Calculations on La2TiMn3B4 [C222, no. 21] with MACE-MPA-0 (machine-learned potential) yield a unit cell volume of 286.6 Å³ and a number of formula units Z of 2. Calculations on Lu4SnC2As [P-6m2] with PBEsol yield a unit cell volume (8 atoms) of 151.7 Å³. Calculations on TaAu3 [P63/mmc] with PBEsol yield a unit cell volume of 136.8 Å³, a number of atoms in the cell of 8 and a volume per atom of 17.10 Å³. Calculations on ordered W0.5Mo0.5Se2 [Pmma, no. 51] with rev-vdW-DF2 yield a cell volume (12 atoms) of 246.8 Å³.